Calculated properties

When Ga$_{2}$Cr$_{3}$ (P4/mbm) is calculated with PBEsol (remark: not the ground state), the cell volume is 127.9 Å³ and the number of formula units Z is 2.

We ran PBE on Ga$_{3}$Ta (I4/mmm) and found that its cell volume (8 atoms) is 128.4 Å³.

We ran vdW-DF3-opt1 on XeF$_{2}$ (I4/mmm) and found that its cell volume (Z = 2) is 121.4 Å³ and its volume per atom is 20.23 Å³.

We ran PBEsol on AgIn$_{4}$Ni (P4/mmm) and found that its cell volume is 120.4 Å³ and its number of atoms in the cell is 6.

When SnAu$_{3}$Sc$_{4}$ (R$\bar{3}$m) is calculated with PBEsol, the cell volume (hexagonal axes) is 471.0 Å³ and the number of formula units Z is 3.

When half-Heusler YNiBi (F-43m) is calculated with r2SCAN, the cell volume (Z = 4) is 268.3 Å³.

We ran r2SCAN+U+rVV10 on NiO$_{2}$ (Fd$\bar{3}$m) and found that its cell volume is 473.8 Å³ and its number of formula units Z is 16.

We ran r2SCAN on Sc$_{2}$CaS$_{4}$ (Fd$\bar{3}$m) and found that its cell volume is 1337 Å³, its number of atoms in the cell is 56 and its volume per atom is 23.88 Å³.

When AlGaBaSe$_{4}$ (P4/nbm) is calculated with optPBE-vdW, the cell volume is 418.4 Å³ and the number of atoms in the cell is 14.

We ran r2SCAN on In$_{6}$NSb$_{3}$As$_{2}$ (Cm) and found that its cell volume is 693.6 Å³ and its number of atoms in the cell is 24.

We ran SevenNet-0 (machine-learned potential) on D022 Al$_{3}$Nb and found that its cell volume is 128.5 Å³ and its number of atoms in the cell is 8.

We ran PET-MAD-S 1.6 (machine-learned potential) on SnHfO$_{4}$ (P2$_{1}$/m) and found that its cell volume (Z = 2) is 243.9 Å³ and its volume per atom is 20.33 Å³.

We ran HSE06 on ZnZrSc$_{2}$ (P4/mmm) and found that its cell volume (4 atoms) is 86.15 Å³.

When IrEuGeH (P4/nmm) is calculated with r2SCAN, the cell volume is 133.4 Å³, the number of formula units Z is 2 and the volume per atom is 16.68 Å³.

We ran PBEsol on ScCsC2S6 (R-3, rhombohedral) and found that its cell volume (hexagonal axes, 30 atoms) is 765.6 Å³.

We ran PBEsol on Ni$_{4}$CaSi$_{2}$ (P4$_{2}$/mnm) and found that its cell volume (14 atoms) is 182.4 Å³.

We ran PBEsol on LiSbO$_{3}$ (R$\bar{3}$c) and found that its cell volume (hexagonal axes) is 313.8 Å³ and its number of formula units Z is 6.

When K$_{4}$PI (Pnma) is calculated with r2SCAN+rVV10, the cell volume is 912.2 Å³ and the number of atoms in the cell is 24.

When Ir$_{7}$NiTa$_{4}$ (C2/m) is calculated with r2SCAN, the cell volume (Z = 2) is 359.5 Å³ and the volume per atom is 14.98 Å³.

We ran PET-OMAD-S (machine-learned potential) on Al$_{2}$Ga$_{2}$As$_{3}$P (R3m) and found that its cell volume (hexagonal axes) is 531.6 Å³, its number of atoms in the cell is 24 and its volume per atom is 22.15 Å³.

When CuAgHf$_{4}$ (C2/m) is calculated with PBEsol, the cell volume is 227.6 Å³ and the number of formula units Z is 2.

We ran HSE06 on RhNaCs$_{2}$F$_{6}$ (Fm$\bar{3}$m) and found that its cell volume (Z = 4) is 681.6 Å³ and its volume per atom is 17.04 Å³.

When Ni$_{6}$NdCa (Pm) is calculated with r2SCAN, the cell volume is 346.8 Å³ and the number of formula units Z is 3.

We ran PBEsol on In2GaAs2Sb (P3m1) and found that its cell volume (6 atoms) is 170.3 Å³ and its volume per atom is 28.39 Å³.

We ran PBEsol on La$_{2}$OSe$_{2}$ (Ibam) and found that its cell volume (20 atoms) is 470.2 Å³.

When Sn$_{2}$GaLi (Imma) is calculated with r2SCAN+rVV10, the cell volume is 391.7 Å³ and the number of formula units Z is 4.

We ran WC on simple cubic BiBaO$_{3}$ and found that its cell volume is 83.43 Å³ and its number of atoms in the cell is 5.

When alpha-InCl (P2$_{1}$3) is calculated with RPBE (remark: it relaxed far from the starting structure), the cell volume is 2945 Å³ and the number of atoms in the cell is 64.

When Co4NiIr3 (C2/m) is calculated with r2SCAN, the cell volume is 198.9 Å³ and the number of atoms in the cell is 16.

We ran r2SCAN on MoTa$_{4}$ (I4/mmm) and found that its cell volume is 174.7 Å³ and its number of atoms in the cell is 10.

When RuCo2GeSi2 (Amm2) is calculated with PBEsol, the cell volume is 139.9 Å³ and the number of formula units Z is 2.

We ran PET-MAD-S 1.6 (machine-learned potential) on AlLiTe$_{2}$ (I4/mcm) and found that its cell volume is 438.0 Å³ and its number of formula units Z is 4.